Within r²SCAN, trigonal As₂C₂Zr₃ (P3̄m1, No. 164) is found to have a formation energy from the elements of -0.81 eV atom⁻¹.

Within r2SCAN with spin–orbit coupling, holes in monoclinic K₂C₂O₄·H₂O (C2/c, No. 15) (remark: The holes are so heavy that they may hop rather than move in bands, which the calculation assumes) is found to have a thermoelectric power at 300 K and a carrier density of 1e+18 cm⁻³ of 768 μV/K, a thermoelectric power at 300 K and a carrier density of 1e+19 cm⁻³ of 570 μV/K, a thermoelectric power at 300 K and a carrier density of 1e+20 cm⁻³ of 372 μV/K and a thermoelectric power at 300 K and a carrier density of 1e+21 cm⁻³ of 179 μV/K.